DFT results

* Ta5In3 (No. 65): r2SCAN ρ_calc 13.68 g/cm³, mean nearest-neighbour distance 2.910 Å, cell parameter a 8.973 Å, b lattice parameter 8.994 Å, cell length c 3.758 Å, mean distance between the tantalum site and the 12 closest atoms 3.006 Å